In2GaSb2As (Cm)
functional: PBE
conventional cell volume: 382.7 Å³
number of atoms in the cell: 12
volume per atom: 31.89 Å³

PbTl2Te2 (Cm, monoclinic)
functional: r²SCAN+rVV10
conventional cell volume: 1006 Å³
number of formula units Z: 6
volume per atom: 33.55 Å³

ordered Na0.25Li1.75O (P-43m, cubic)
functional: LDA
unit cell volume (12 atoms): 100.9 Å³

Th5FeSe4 (C2/m, monoclinic)
functional: r²SCAN
volume of the conventional unit cell: 526.8 Å³
number of formula units Z: 2

lithium metaaluminate (P4_12_12, tetragonal)
functional: r²SCAN
volume of the unit cell: 166.2 Å³
number of atoms in the cell: 16

Ti2ZnGa (P4/mmm)
functional: r²SCAN
unit cell volume: 62.16 Å³
number of formula units Z: 1

Pd4SrBaP4 (C2/m, monoclinic)
functional: PBE
unit-cell volume: 371.6 Å³
number of formula units Z: 2

ordered CdTe0.5Se0.5 (P-4m2, tetragonal)
functional: PBEsol
unit cell volume (4 atoms): 123.4 Å³

Cd2CaSrP3 (Cm, monoclinic)
functional: PET-OMAD-S (machine-learned potential)
unit cell volume: 632.1 Å³
number of formula units Z: 4

EuSrH4 (P2_1/m, monoclinic)
functional: r²SCAN+rVV10
volume of the unit cell (12 atoms): 166.6 Å³

TiYGe (P4/nmm, tetragonal)
functional: PBEsol
cell volume V (6 atoms): 122.1 Å³

Ba2AsN2 (C2/m)
functional: r²SCAN+rVV10
unit cell volume (Z = 2): 271.5 Å³

GaB2P3 (P3m1, trigonal)
functional: SCAN
unit cell volume: 86.37 Å³
number of atoms in the cell: 6

Mo2MgEuN4 (P-3m1, trigonal)
functional: r²SCAN
volume of the conventional unit cell (Z = 1): 86.64 Å³
volume per atom: 10.83 Å³

CuFe2Zr3 (P4/mmm, tetragonal)
functional: r²SCAN
unit-cell volume (6 atoms): 97.47 Å³
volume per atom: 16.25 Å³

Sn3As4 (P6_3/m, hexagonal)
functional: PET-MAD-S 1.6 (machine-learned potential)
cell volume: 462.2 Å³
number of atoms in the cell: 14
volume per atom: 33.02 Å³

ordered Sn0.5Ge0.5O2 (Cmmm, orthorhombic)
functional: PBE
conventional cell volume: 136.0 Å³
number of atoms in the cell: 12

sulphur (P3_121, trigonal)
functional: PBE+D3(BJ)
unit cell volume: 71.51 Å³
number of atoms in the cell: 3

Pt6GeSn (P4/mmm)
functional: PET-OMat-S (machine-learned potential)
volume of the conventional unit cell: 129.3 Å³
number of formula units Z: 1

CoCuF6 (P-1, triclinic)
functional: r²SCAN+U
volume of the unit cell: 91.92 Å³
number of atoms in the cell: 8
volume per atom: 11.49 Å³

A15 PtMo3
functional: r²SCAN
cell volume (8 atoms): 123.9 Å³
volume per atom: 15.48 Å³

AlZn4Sc5 (P4/mmm, tetragonal)
functional: PET-MAD-S 1.6 (machine-learned potential)
volume of the unit cell (10 atoms): 187.4 Å³

NaScSi2O6 (C2/c)
functional: PBEsol
cell volume (Z = 4): 454.9 Å³

KRbCl2 (R-3m, rhombohedral)
functional: PET-OMAD-S (machine-learned potential)
unit cell volume (hexagonal axes): 391.7 Å³
number of formula units Z: 3
volume per atom: 32.64 Å³